Cu2AuZn3 (space group Immm)
functional: r2SCAN
magnetization M: 0.00 μ_B/atom

tetragonal BaP2RhRu (space group No. 119)
functional: r2SCAN
average QTAIM charge of Ba: 1.34 e
average QTAIM charge of Ru: -0.04 e
average QTAIM charge of Rh: -0.25 e
average QTAIM charge of P: -0.53 e

monoclinic Bi3Ni2 (space group No. 12), (1 0 0) slab, slab: large
functional: r2SCAN
E_ad of H using r²SCAN: 0.493 eV
r²SCAN adsorption energy of CO: -0.05 eV
atomic hydrogen adsorption energy minus CO adsorption energy from the r²SCAN meta-GGA: 0.55 eV

phenacite-type germanium nitride, C substitutional on N, Wyckoff site 6h, x = 0.33, y = 0.3, z = 0.25, in equilibrium with the competing phases the compound would decompose into
functional: r2SCAN with HSE06 band edges
formation energy ΔE_f with the Fermi level at the center of the bandgap: 2.48 eV

PdGeSeS2 (space group C2/m), holes
functional: HSE06+SOC
Seebeck coefficient α for a doping density of 1e+18/cm³ at 900 K: 674 uV/K
Seebeck coefficient α for a doping density of 1e+19/cm³ at 900 K: 476 uV/K
Seebeck coefficient α for a doping density of 1e+20/cm³ at 900 K: 284 uV/K
Seebeck coefficient α for a doping density of 1e+21/cm³ at 900 K: 136 uV/K

triclinic Li4O5W (space group No. 2), Mg substitutional on Li, on the 1a site, fractional coordinates 0, 0, 0
functional: r2SCAN with HSE06 band edges
remark: further charges may be stable
free-to-bound emission linewidth at room temperature (hole capture in charge state 0): 0.74 eV

Sc4PdPt2Ag (space group R-3m)
functional: r2SCAN
first-neighbor distance r(Sc–Pd): 2.82 Å
first-neighbor distance r(Sc–Pt): 2.83 Å
first-neighbor distance r(Sc–Ag): 2.89 Å

RhSbTe (space group P21/c)
functional: r2SCAN
average QTAIM charge of Rh: -0.39 e
average QTAIM charge of Sb: 0.46 e
average QTAIM charge of Te: -0.06 e